{"formula": "tetragonal Sc4BiSb3", "sg": "I4/mmm, No. 139", "xc": "r²SCAN+rVV10", "avg. Bader vol. (Sc) [Å3]": 12.3, "avg. Bader vol. (Bi) [Å3]": 39.1, "avg. Bader vol. (Sb) [Å3]": 38.7}